crystal; symmetry; method; undoped conductivity σ along lattice vector c divided by scattering time τ at 300 K [×10¹⁸ per Ω m s]; undoped conductivity σ along lattice vector c divided by scattering time τ at 600 K [×10¹⁸ per Ω m s]; undoped conductivity σ along lattice vector c divided by scattering time τ at 900 K [×10¹⁸ per Ω m s]
orthorhombic Ba2ZnBiSb; Cmc21; HSE06 with spin–orbit coupling; 0.0042; 0.13; 0.50